Task: estimate the r2SCAN result for Cu2CdSiSe4 [Pmn21].
Answer: rms displacement along one axis (Cd, 0 K) 4.7 pm and rms displacement along one axis (Cd, 300 K) 13.1 pm

Q: What does r2SCAN give for Cd2Ge2AsP3 [C2]?
A: The rms displacement along one axis (P, 0 K) is 4.9 pm, the rms displacement along one axis (P, 300 K) is 9.2 pm, the rms displacement along one axis (Ge, 0 K) is 4.1 pm, the rms displacement along one axis (Ge, 300 K) is 8.8 pm, the rms displacement along one axis (As, 0 K) is 4.2 pm and the rms displacement along one axis (As, 300 K) is 9.4 pm.

Task: estimate the r2SCAN result for Cu2HgSiS4 [Pmn21].
Answer: rms displacement along one axis (Si, 0 K) 4.8 pm, rms displacement along one axis (Si, 300 K) 8.5 pm, rms displacement along one axis (S, 0 K) 5.0 pm, rms displacement along one axis (S, 300 K) 9.6 pm, rms displacement along one axis (Cu, 0 K) 5.4 pm and rms displacement along one axis (Cu, 300 K) 12.6 pm

Task: estimate the r2SCAN result for CuAu-type In0.5Ga0.5As.
Answer: rms displacement along one axis (Ga, 0 K) 4.4 pm, rms displacement along one axis (Ga, 300 K) 9.8 pm, rms displacement along one axis (As, 0 K) 4.1 pm, rms displacement along one axis (As, 300 K) 9.2 pm, rms displacement along one axis (In, 0 K) 4.0 pm and rms displacement along one axis (In, 300 K) 10.2 pm